Computed values

As measured, BaS (Fm-3m) has a linear thermal expansion coefficient of 12 10⁻⁶/K (cubic, 298 to 1273 K), a heat capacity of 49.37 J/(mol K) (298 K) and a standard entropy of 78.2 J/(mol K) (cubic, 298 K).
Q: What does PBE give for rock-salt BaS (Fm-3m)?
A: The coefficient of linear expansion at 300 K averaged over the three principal axes is 14.54 ppm/K, the Grüneisen constant γ at 300 K is 1.513, the constant-pressure heat capacity at 300 K is 49.14 J/(mol K) and the entropy at 298.15 K is 80.82 J/(mol K).

Q: What does PBEsol give for matlockite-type PbFI?
A: The lowest Γ-point phonon frequency excluding acoustic modes (imaginary reported as negative) is 40.45 cm⁻¹, the coefficient of linear expansion at 300 K averaged over the three principal axes is 25.82 ppm/K, the Grüneisen constant γ at 300 K is 0.706, the constant-pressure heat capacity at 300 K is 73.74 J/(mol K) and the entropy at 298.15 K is 138.57 J/(mol K).

Q: What does PET-OMAD-S (machine-learned potential) give for LiBaSb (lithium barium antimonide) (P63/mmc)?
A: The entropy at 298.15 K is 122.40 J/(mol K).

Task: estimate the r2SCAN, harmonic, at constant volume result for ErCuSb2 (erbium copper antimonide) (P4/nmm).
Answer: molar heat capacity at constant volume at 298 K (harmonic, r²SCAN) 97.2 J/(mol K)